{"compound": "MgCdTe2", "space_group": "P3m1", "method": "PBE", "volume of the unit cell [Å³]": 141.5, "number of formula units Z": 1}